Computed values

Formula	Space group	System	Method	n-type Seebeck coefficient S (n = 10²¹ cm⁻³, T = 600 K, τ⁻¹ ∝ DOS) [uV/K]	Seebeck coefficient at 600 K and a hole concentration of 10²¹ cm⁻³ with a scattering rate proportional to the density of states [uV/K]
Cu$_3$VO$_4$	I$\bar{4}$2m, #121	temperature: 600, bands: hse06, doping: 21	Boltzmann transport with scattering in proportion to the density of states (r2SCAN's bands fitted to HSE06's, with spin-orbit coupling)	12	136
delafossite AgAlO$_2$	R$\bar{3}$m, #166	temperature: 600, bands: hse06, doping: 21	Boltzmann transport with scattering in proportion to the density of states (r2SCAN's bands fitted to HSE06's, with spin-orbit coupling)	-14	227